Simulation summary

Holes in Mg5CdO6 in C2/m was studied in HSE06 + spin-orbit coupling, where its Seebeck coefficient (1e+18 cm⁻³ doping, 300 K) equals 554 μV/K, its Seebeck coefficient (1e+19 cm⁻³ doping, 300 K) equals 357 μV/K, its Seebeck coefficient (1e+20 cm⁻³ doping, 300 K) equals 173 μV/K and its Seebeck coefficient (1e+21 cm⁻³ doping, 300 K) equals 53 μV/K.

Within r²SCAN + spin-orbit coupling, holes in TaSbO5 in C2/c is found to have a Seebeck coefficient (1e+18 cm⁻³ doping, 300 K) of 585 μV/K, a Seebeck coefficient (1e+19 cm⁻³ doping, 300 K) of 387 μV/K, a Seebeck coefficient (1e+20 cm⁻³ doping, 300 K) of 199 μV/K and a Seebeck coefficient (1e+21 cm⁻³ doping, 300 K) of 67 μV/K.

Within r²SCAN + spin-orbit coupling, positive charge carriers (holes) in AgIn5Se4S4 in P-42m, no. 111 (remark: The undoped crystal's own electrons and holes change the coefficient by 10 μV/K or more up to 10¹⁸ per cm³ at 600 K and up to 10¹⁹ at 900 K, and the second set's often at heavier doping and lower temperature too. Those values, of which some even have their sign reversed, hang on the gap, and on giving electrons and holes the same relaxation time. r2SCAN usually makes a gap too narrow. HSE06 gives these bands a gap of 1.21 eV) is found to have a Seebeck coefficient (1e+18 cm⁻³ doping, 300 K) of 664 μV/K, a Seebeck coefficient (1e+19 cm⁻³ doping, 300 K) of 466 μV/K, a Seebeck coefficient (1e+20 cm⁻³ doping, 300 K) of 268 μV/K and a Seebeck coefficient (1e+21 cm⁻³ doping, 300 K) of 80 μV/K.

Within r²SCAN + spin-orbit coupling, positive charge carriers (holes) in InGeTe3 in P-31m, no. 162 (remark: The undoped crystal's own electrons and holes change the coefficient by 10 μV/K or more up to 10¹⁸ per cm³ at 600 K and up to 10¹⁹ at 900 K, and the second set's often at heavier doping and lower temperature too. Those values, of which some even have their sign reversed, hang on the gap, and on giving electrons and holes the same relaxation time. r2SCAN usually makes a gap too narrow. HSE06 gives these bands a gap of 0.78 eV) is found to have a Seebeck coefficient (1e+18 cm⁻³ doping, 300 K) of 362 μV/K, a Seebeck coefficient (1e+19 cm⁻³ doping, 300 K) of 182 μV/K, a Seebeck coefficient (1e+20 cm⁻³ doping, 300 K) of 104 μV/K and a Seebeck coefficient (1e+21 cm⁻³ doping, 300 K) of 64 μV/K.